Computed values

Ti2MoAlN2 (Imm2), at 16 GPa
functional: r2SCAN
largest Ti–ligand distance in the first coordination shell: 2.049 Å
volume change: -7.072 %

Ti4Co7Ni (P2/m), at 20 GPa
functional: r2SCAN
largest Ti–ligand distance in the first coordination shell: 2.790 Å
volume change: -7.274 %